Simulation summary

cubic InAgFr2F6 in Fm-3m by HSEsol -> total spin moment per formula unit 0.00 μB
tetragonal NbTi4N5 in I4/m by DFT (r2SCAN) -> total spin moment per formula unit 0.00 μB
Na3Li3Ti2F12 in P-1 by r²SCAN+U -> total spin moment per formula unit 2.0 μB
orthorhombic CrNb3TiN5 in Imm2 by DFT-PBEsol (remark: another spin order may be lower) -> total spin moment per formula unit 1.40 μB
orthorhombic LiBH2S in Cmme by DFT (r2SCAN) -> total spin moment per formula unit 0.00 μB
NiCo3 in P4/nmm by MS2 -> total spin moment per formula unit 5.83 μB
monoclinic V2NaO4 in C2/c by LAK -> total spin moment per formula unit 3.00 μB
orthorhombic Al2LaN3 in Cmc2_1 by DFT (r2SCAN) -> total spin moment per formula unit 0.00 μB
hexagonal AuSrGe in P6_3/mmc by DFT (r2SCAN) -> total spin moment per formula unit 0.28 μB
rhombohedral NiAsO2 in R-3m by r²SCAN+U -> total spin moment per formula unit 1.8 μB
cubic AlAuFeTa in F-43m by DFT (r2SCAN) (remark: not the ground state) -> total spin moment per formula unit 1.67 μB
trigonal Lu2SI2 in P-3m1 by r²SCAN+rVV10 -> total spin moment per formula unit 0.00 μB
trigonal Ni2Bi2Cs2O7 in P-3m1 by PBE+U -> total spin moment per formula unit 0.00 μB
tetragonal Co2RuScC in P4/mmm by WC (remark: other calculations of this phase find no net moment) -> total spin moment per formula unit 0.94 μB
tetragonal WHoO4Cl in P4/nmm by DFT (r2SCAN) (remark: 4f moments left out) -> total spin moment per formula unit 0.00 μB
tetragonal Pt2FeTi in I4/mmm by HSE12s -> total spin moment per formula unit 3.57 μB
Fe6NiPtN2 in Fm-3m by PBEsol+SOC (remark: another spin order may be lower) -> total spin moment per formula unit 16.03 μB
hexagonal GeTe2 in P6_3mc by r²SCAN+D4 -> total spin moment per formula unit 0.00 μB
tetragonal Ru2MnHf3 in P4/mmm by DFT (r2SCAN) -> total spin moment per formula unit 0.25 μB
orthorhombic Fe4Nb3B7 in Cmcm by DFT (r2SCAN) -> total spin moment per formula unit 5.77 μB
tetragonal MnNb2 in I4/mcm by DFT (LDA) -> total spin moment per formula unit 0.00 μB
orthorhombic GaY in Cmcm by DFT (r2SCAN) -> total spin moment per formula unit 0.3 μB
kesterite ZnCu2GeTe4 by hybrid DFT (HSE06) -> total spin moment per formula unit 0.00 μB
orthorhombic NbKS3 in Cmcm by r²SCAN+rVV10 -> total spin moment per formula unit 0.00 μB
beta-MoMgO4 by r²SCAN+rVV10 -> total spin moment per formula unit 0.00 μB
trigonal SnPb3O8 in P3_221 by DFT (r2SCAN) -> total spin moment per formula unit 0.00 μB
XA-type CoFe2Si by DFT-PBEsol -> total spin moment per formula unit 4.88 μB
triclinic C7H4FeN3O2S2 in P-1 by r²SCAN+rVV10 -> total spin moment per formula unit 0.00 μB
trigonal Cu6B3CN4 in P3m1 by r²SCAN+rVV10 -> total spin moment per formula unit 0.00 μB
α-GeSe in Pnma by DFT (r2SCAN) -> total spin moment per formula unit 0.00 μB
BaPbI2Cl2 in P-4m2 by HSE06+D3 -> total spin moment per formula unit 0.00 μB
monoclinic Fe4Ba4O9F2 in C2 by DFT (r2SCAN) -> total spin moment per formula unit 0.00 μB